Simulation summary

r²SCAN predicts that Sr2Al2O5 (Ima2) has a bulk modulus of 139 GPa.

r²SCAN gives orthorhombic Tb11Pd4In9 (Cmmm) a bulk modulus of 70.8 GPa.

r²SCAN gives orthorhombic BaCa2Au (Cmcm) a bulk modulus of 18.5 GPa.

r²SCAN gives Hf4NiGa (P4/mcc) a bulk modulus of 130 GPa.

r²SCAN gives orthorhombic Bi3CuO6 (Cmc2_1) a bulk modulus of 88.3 GPa.